Computed values

O-Nb glass (28.6 at.% Nb, balance O), Si_Nb defect, average over sites
functional: HSE06
remark: this method missed its lab check; a learned potential made the glass
vertical trap level above the valence band edge for q = 0 → -1: 3.13 eV
vertical trap depth below the conduction band edge for q = 0 → -1: 1.20 eV

O-Hf glass (33.3 at.% Hf, balance O), Tiᵢ defect, average over sites
functional: HSE06
remark: this method missed its lab check; a learned potential made the glass
vertical trap level above the valence band edge for q = +2 → +3: 2.68 eV
vertical trap depth below the conduction band edge for q = +2 → +3: 2.97 eV
vertical trap level above the valence band edge for q = +1 → +2: 3.49 eV
vertical trap depth below the conduction band edge for q = +1 → +2: 2.18 eV